Computed values

1. hexagonal FeGaS₇Tb₃ (P6₃, No. 173): r2SCAN meta-GGA phonon entropy Sph(50 K) 42 J/(mol K), phonon entropy Sph(100 K) 126 J/(mol K), phonon entropy Sph(200 K) 272 J/(mol K), phonon entropy Sph(298 K) 378 J/(mol K), phonon entropy Sph(600 K) 577 J/(mol K), phonon entropy Sph(1000 K) 728 J/(mol K)
2. B₇Cr₃IO₁₃ boracite: r2SCAN+U phonon entropy Sph(50 K) 12 J/(mol K), phonon entropy Sph(100 K) 55 J/(mol K), phonon entropy Sph(200 K) 166 J/(mol K), phonon entropy Sph(298 K) 276 J/(mol K), phonon entropy Sph(600 K) 564 J/(mol K), phonon entropy Sph(1000 K) 833 J/(mol K)
3. Bi3In5S12 (C2/m): r2SCAN meta-GGA phonon entropy Sph(50 K) 108 J/(mol K), phonon entropy Sph(100 K) 264 J/(mol K), phonon entropy Sph(200 K) 522 J/(mol K), phonon entropy Sph(298 K) 702 J/(mol K), phonon entropy Sph(600 K) 1036 J/(mol K), phonon entropy Sph(1000 K) 1288 J/(mol K)
4. Ba4CeMn3O12 (R-3m): r2SCAN+U phonon entropy Sph(50 K) 44 J/(mol K), phonon entropy Sph(100 K) 138 J/(mol K), phonon entropy Sph(200 K) 318 J/(mol K), phonon entropy Sph(298 K) 464 J/(mol K), phonon entropy Sph(600 K) 774 J/(mol K), phonon entropy Sph(1000 K) 1018 J/(mol K)
5. rhombohedral GeSnTe₂ (R3m, No. 160): r2SCAN+rVV10 phonon entropy Sph(50 K) 39.2 J/(mol K), phonon entropy Sph(100 K) 88.0 J/(mol K), phonon entropy Sph(200 K) 150.4 J/(mol K), phonon entropy Sph(298 K) 189.2 J/(mol K), phonon entropy Sph(600 K) 258.0 J/(mol K), phonon entropy Sph(1000 K) 308.8 J/(mol K)
6. HgCdTe2 (R3m): r2SCAN+rVV10 phonon entropy Sph(50 K) 53.6 J/(mol K), phonon entropy Sph(100 K) 103.6 J/(mol K), phonon entropy Sph(200 K) 166.4 J/(mol K), phonon entropy Sph(298 K) 204.8 J/(mol K), phonon entropy Sph(600 K) 273.6 J/(mol K), phonon entropy Sph(1000 K) 324.4 J/(mol K)
7. monoclinic La₂O₆VZn (P2₁/c, No. 14): r2SCAN+U phonon entropy Sph(50 K) 16 J/(mol K), phonon entropy Sph(100 K) 60 J/(mol K), phonon entropy Sph(200 K) 151 J/(mol K), phonon entropy Sph(298 K) 225 J/(mol K), phonon entropy Sph(600 K) 381 J/(mol K), phonon entropy Sph(1000 K) 504 J/(mol K)
8. monoclinic Cl₄Nb (C2/m, No. 12): r2SCAN+rVV10 phonon entropy Sph(50 K) 19.5 J/(mol K), phonon entropy Sph(100 K) 55.0 J/(mol K), phonon entropy Sph(200 K) 115.5 J/(mol K), phonon entropy Sph(298 K) 159.0 J/(mol K), phonon entropy Sph(600 K) 241.5 J/(mol K), phonon entropy Sph(1000 K) 304.5 J/(mol K); vs experiment: standard entropy 44 cal/(mol K) (298 K)